Calculated properties

Formula  Space group  System  Functional  Remark  Result  measured
triclinic Os2MnF12  P-1  -  r2SCAN+U+rVV10  -  atomic volume 13.2 Å³ per atom  -
orthorhombic Ga2Sr5N4  Cmce  at 600 K  DFT-r2SCAN  -  lattice contribution to the thermal conductivity along a within one grain of size 100 nm 1.2 W/m-K; b-axis κ_ph within one 100 nm crystallite 1.2 W/m-K; lattice thermal conductivity along the c axis within a single 100 nm grain 0.82 W/m-K  -
hexagonal Sn2IrHf6  P-62m  -  DFT-r2SCAN  -  ΔE_f -0.54 eV/atom  -
rhombohedral Sn2Ru3Ta2  R3m  -  DFT-r2SCAN  -  G 101 GPa; Young's modulus 262 GPa; Poisson ratio 0.30; crystallographic density D_x 12.3 g/cm³; B 215 GPa; A^U 0.01  -
monoclinic VIrO5  C2/c  -  r2SCAN+U  -  maximum atomic magnetic moment μ_max 0.29 Bohr magnetons; magnetization 0.00 T; abs(P(E_F)) 0.00 %; ferromagnetic stabilization energy relative to the lowest competing magnetic order -4 meV per magnetic atom  -
Cs-I  -  -  vdW-DF3-opt2  -  net magnetic moment μ 0.00 μB/atom  -
cubic BSb  -  -  r2SCAN0  -  ΔE_f 0.26 eV/atom  -
Cu(111) on top of LiF(110)  -  -  r2SCAN+rVV10  -  equilibrium interface separation d_eq 2.38 Å  -
hexagonal Ca3Sr2Si7  P-62m  -  DFT-r2SCAN  -  atomic volume 23.4 Å³ per atom  -
trigonal MgLiNaTe2  P3m1  -  DFT-PBEsol  without LO-TO splitting  ω_max(Γ) 319 cm-1  -
monoclinic SbNbSe4  C2/m  sheet, 1 layer  r2SCAN+D3(BJ)  -  energy of cleavage 0.32 J m-2  -
CdS  P63mc  electrons  HSE06 + spin-orbit coupling  -  thermopower at 600 K for a doping level of 1e+18 cm⁻³ -361 μV K⁻¹; thermopower at 600 K for a doping level of 1e+19 cm⁻³ -176 μV K⁻¹; thermopower at 600 K for a doping level of 1e+20 cm⁻³ -58 μV K⁻¹  -
KNa3Au2As2  Pm  -  DFT-r2SCAN  -  ΔE_f -0.57 eV/atom  -
Ag2ScTlS4  I-4  -  DFT-r2SCAN  -  atomic volume 24.9 Å³ per atom  -
tetragonal ordered Cd0.75Zn0.25Te (102) surface  I-42m  Te termination above Cd3ZnTe2, from the bulk band edges  DFT-HSE06  -  surface electron affinity 4.01 eV  -
monoclinic CePbBa2O6 (11-2) surface  P21/c  -  DFT-r2SCAN  -  γ_surf 0.90 J m-2  -
orthorhombic ordered Zr0.75Ti0.25Ru  Pmmm  -  DFT-r2SCAN  -  second-order elastic constant C44 131 GPa; second-order elastic constant C55 73.0 GPa; second-order elastic constant C66 73.8 GPa  -
cubic RuTeSe (210) surface  P213  -  r2SCAN+rVV10  may be polar  γ_surf 1.49 J m-2  -
tetragonal Al2HfGe (112) surface  I4/mmm  -  r2SCAN+rVV10  -  E_vac − E_F 4.36 eV  -
Ra3AsBr3  Pm-3m  -  r2SCAN+rVV10 shifted to the HSE06 gap  -  RI (long-wavelength limit) 2.13; ε_∞ 4.55; optical constant n at 589 nm 2.36; photon energy hν at the 1 per micron onset of direct absorption 1.60 eV; calculated onset–gap separation (E_onset − E_gap) 0.01 eV; photon energy hν at the 10 per micron onset of direct absorption 2.03 eV  -
LiGaSnS4  I-4  -  PET-OMAD-S (machine-learned potential)  -  lowest optical phonon frequency at Γ (imaginary shown as negative) 94.50 cm-1  -
gugiaite (BeCa2Si2O7)  -  -  r2SCAN, of the electrons alone, at long wavelengths  -  double refraction 0.014; optical refractive index 1.689  refractive index 1.664 (gugiaite, at 589 nm, single value)
V2IrRh  Cmmm  2 + 2 superlattice  DFT-PBEsol  -  calculated electronic band gap 0.00 eV  -
tetragonal Pd4Ti3As4  I-42m  -  DFT-r2SCAN  -  ΔE(VB1–VB2) 0.00 eV  -
tetragonal Cd2K3Cl7  I4/mmm  -  r2SCAN+rVV10  -  atomic volume 28.3 Å³ per atom  -
triclinic C6H20CuN10  P-1  -  DFT-HSE06  -  calculated smallest direct gap 3.78 eV  -
monoclinic In3MgBa2  Cm  +0.75% biaxial strain in the (001) plane  DFT-PBEsol  -  lowest optical phonon frequency at Γ (imaginary shown as negative) 57.62 cm-1  -
orthorhombic ZnAg2Ba2O2Se2  Cmce  -  r2SCAN + spin-orbit coupling  -  intrinsic electrical conductivity in the a direction divided by the relaxation time at 900 K 0.00052 ×10¹⁸ per Ω m s; intrinsic b-axis conductivity normalised by the relaxation time τ at 900 K 0.00073 ×10¹⁸ per Ω m s; σ_c/τ (undoped, 900 K) 0.00073 ×10¹⁸ per Ω m s  -
sinnerite (Cu6As4S9)  -  S-on-As antisite (S_{As}), site 1a at 0.87 0.29 0.37, in the growth that favours it most  r2SCAN with HSE06 band edges  further charges may be stable  E_form at the VBM (q = 0) 1.64 eV; E_form at the VBM (q = -1) 1.73 eV  -
monoclinic C3H9AlCl2OSi  P21/c  -  r2SCAN+rVV10 shifted to the HSE06 gap  -  RI (long-wavelength limit) 1.55; ε_∞ 2.41; optical constant n at 589 nm 1.57; birefringence Δn at long wavelengths 0.019; 589 nm birefringence 0.020; reciprocal dispersive power 58  -
Li2YNpS4  P2/m  -  DFT-r2SCAN  -  m*_DOS (electrons) 0.80 m0; effective DOS N_c (T = 300 K) 1.8e+19 cm^-3; spacing of the two lowest conduction bands in the spin channel of the CBM 0.03 eV; valence-band hole effective mass 3.7 m0; valence-band density-of-states effective mass 3.8 m0; VB effective density of states at room temperature 1.9e+20 cm^-3  -
Nb2Pt9Ag  P4/mmm  -  DFT-r2SCAN  -  intraband plasma frequency 3.01 eV; RMS Fermi velocity 3.46 ×10⁵ m/s; interconnect figure of merit ρλ 21.3 ×10⁻¹⁶ Ω m²; smallest intraband plasma frequency 2.70 eV; largest principal plasma frequency 3.16 eV; figure of merit ρλ along the optimal transport axis 20.5 ×10⁻¹⁶ Ω m²  -